[r²SCAN shifted to the HSE06 gap] Mg2ZnSe2S (Cmc21): n (E ∥ a, λ = 589 nm) = 2.24, index of refraction along b at a wavelength of 589 nm = 2.23, n (E ∥ c, λ = 589 nm) = 2.25
[r²SCAN+rVV10] LuMg(111) (Pm-3m)/Ba5Ta4O15(0001) (P-3m1) stack (remark: this method failed a lab check: work of separation): work of separation = 2.13 J m-2
[r2SCAN] Zr3Zn3N (Fd-3m): unscreened Drude plasma frequency ħω_p = 1.93 eV, lowest plasmon energy = 15.26 eV, localised surface plasmon Q factor (−ε1/ε2) for 633 nm light = 0.01, solar-weighted absorptance of an optically thick sample = 46 %, visible light transmission (VLT) through a 10 nm film = 30 %, average interband dielectric loss factor ε″ over the 800–2500 nm band = 40
[r2SCAN] BaAu2F8 (I422): 5p-projected electron count per Ba site in the occupied bands = 6.0, occupied Ba 5p band centre relative to the VBM = -9.54 eV, 5d-projected electron count per Au site in the occupied bands = 8.6, occupied Au 5d band centre relative to the VBM = -2.64 eV, 2p-projected electron count per F site in the occupied bands = 5.6, occupied F 2p band centre relative to the VBM = -2.71 eV
[CHGNet 0.3.0 (machine-learned potential)] B5PAsSb3 (R3m): min. optical phonon freq. at Γ (imag. as negative) = 47.49 1/cm
[r2SCAN] YAu11Ga (C2/m): Drude plasma frequency = 4.93 eV, RMS Fermi velocity = 7.40 ×10⁵ m/s, electrical resistivity times electron MFP = 15.9 ×10⁻¹⁶ Ω m², minimum plasma frequency = 4.22 eV, largest intraband plasma frequency = 5.58 eV, ρλ product along the best axis = 13.3 ×10⁻¹⁶ Ω m²
[r2SCAN] TiPtAl (P-62c): N(EF) with SOC = 0.38 per eV per atom, SOC-corrected cohesive energy = 5.46 eV atom⁻¹
[r2SCAN] Sc2ZrN (Immm): real permittivity ε′ at 633 nm = -0.25, ε″(633 nm) = 16
[r²SCAN with HSE06 band edges] CdGa4P4S (R3m), V_P, at (0, 0, 0.05) on Wyckoff site 3a, growth optimized to form this defect (remark: further charges may be stable): defect formation energy ΔHD,q (q = -3, EF = EV) = 8.31 eV
[r²SCAN+rVV10 shifted to the HSE06 gap] La3CI5 (P-1): computed blueshift of the absorption onset from the bandgap = 0.14 eV, energy at which direct absorption first reaches 10 per micrometre = 1.23 eV, direct absorption coefficient at 589 nm = 16 per μm, η_max of an ideal 0.5 μm thick solar cell (direct transitions only) = 15.2 %
[r²SCAN+rVV10 with HSE06 band edges] Pmc21 ScAlN2(010) [wurtzite (10-10)] on I4/mmm Ca2ZnN2(001): valence band offset of ScAlN2 with respect to Ca2ZnN2 = -0.914 eV, conduction band offset of ScAlN2 with respect to Ca2ZnN2 = 1.70 eV
[r²SCAN+DMFT at 600 K with no U on the anions and a fixed double counting, paramagnetic, from the conductivity under 0.5 eV] Zn6Mn5Ge2SiN14 (P1), double counting: fixed, bands: r2scan, kelvin: 600, wavelength: 5000: DMFT plasma energy from the partial conductivity sum rule with a cutoff of 0.5 eV = 2.35 eV